According to r2SCAN meta-GGA, the 119Sn Mössbauer spectrum of Ag3AuSn6 in P21/c, No. 14 has an average isomer shift relative to CaSnO3 or SnO2 of 2.53 mm/s.
At the DFT (HSE06) level, Cu2MnSiO4 in I-42m, No. 121 (start: HSE06) shows a bandgap of the HSE06 calculation used as input to G0W0 of 1.27 eV.
According to vdW-DF3-opt2, PbPtSe in Pca21, No. 29 has an atomic volume of 22.3 Å^3/atom.
According to DFT (PBEsol), MnFeInGa in Pmmm, No. 47 (-3% biaxial strain parallel to (010), zero out-of-plane strain) has a softest optical mode frequency at q = 0 (negative if unstable) of 124.4 cm-1.